With WC, we obtain for HfN (space group P-6m2) a unit cell volume (Z = 1) of 23.55 Å³.
With r2SCAN, we obtain for ZrCoP (space group P-62m) a unit cell volume of 126.1 Å³ and a number of formula units Z of 3.
Calculations on Co10CuPd (space group Cm) with EAM (force field) yield a unit cell volume (24 atoms) of 276.8 Å³.
Calculations on TaNb6Al (space group Pm-3) with r2SCAN yield a unit cell volume (Z = 1) of 143.1 Å³.
With r2SCAN+rVV10, we obtain for β-F3Y a unit cell volume (Z = 4) of 189.3 Å³.
Calculations on Fe4STe3 (space group P4mm) with rev-vdW-DF2 yield a unit cell volume (8 atoms) of 161.0 Å³ and a volume per atom of 20.12 Å³.
Calculations on C2TiW (space group R-3m) with CHGNet 0.3.0 (machine-learned potential) yield a unit cell volume (hexagonal axes, 24 atoms) of 248.7 Å³.
With r2SCAN, we obtain for MgO4Ti2 (space group Fd-3m) a unit cell volume of 612.1 Å³ and a number of atoms in the cell of 56.
With PBEsol, we obtain for rock-salt InSb (space group Fm-3m) a unit cell volume (Z = 4) of 220.0 Å³.
With r2SCAN, we obtain for Li2MgO4Ti (space group P4/nmm) a unit cell volume of 140.6 Å³ and a number of atoms in the cell of 16.
With r2SCAN, we obtain for GeNiTa (space group P4/nmm) a unit cell volume of 84.60 Å³ and a number of atoms in the cell of 6.
Calculations on Ga3InN4 (space group P6_3mc) with r2SCAN yield a unit cell volume of 197.3 Å³, a number of formula units Z of 2 and a volume per atom of 12.33 Å³.
Calculations on NaCl-type GaN with PET-MAD-S 1.6 (machine-learned potential) yield a unit cell volume (8 atoms) of 75.11 Å³ and a volume per atom of 9.389 Å³.
Calculations on NiO6SrTaY (space group F-43m) with SevenNet-0 (machine-learned potential) yield a unit cell volume (Z = 4) of 504.1 Å³ and a volume per atom of 12.60 Å³.
Calculations on half-Heusler FeSbTa with PET-OMat-S (machine-learned potential) yield a unit cell volume (12 atoms) of 211.1 Å³ and a volume per atom of 17.59 Å³.
Calculations on CuGa2 (space group Fm-3m) with r2SCAN yield a unit cell volume of 190.9 Å³, a number of formula units Z of 4 and a volume per atom of 15.91 Å³.
Calculations on NiSi (space group Pmmn) with r2SCAN yield a unit cell volume (4 atoms) of 45.26 Å³.
Calculations on Ni5SnP (space group P4/mmm) with LDA yield a unit cell volume (7 atoms) of 82.20 Å³ and a volume per atom of 11.74 Å³.
Calculations on Ge3Te4 (space group Fd-3m) with r2SCAN+rVV10 yield a unit cell volume (56 atoms) of 1693 Å³.
Calculations on CoCuRu (space group P-3m1) with PBEsol yield a unit cell volume (6 atoms) of 71.32 Å³ and a volume per atom of 11.89 Å³.
Calculations on As2Ca4Cs3RbSb2 (space group I4mm) with SevenNet-0+D3(BJ) (machine-learned potential) yield a unit cell volume of 923.6 Å³ and a number of formula units Z of 2.
With r2SCANh, we obtain for spinel In2O4Zn (space group Fd-3m) a unit cell volume (56 atoms) of 704.5 Å³.
With PET-OMat-S (machine-learned potential), we obtain for GeSi7 (space group Amm2) a unit cell volume of 332.3 Å³ and a number of formula units Z of 2.
With SevenNet-0+D3(BJ) (machine-learned potential), we obtain for O3SeZr2 (space group Pmm2) a unit cell volume (12 atoms) of 209.5 Å³.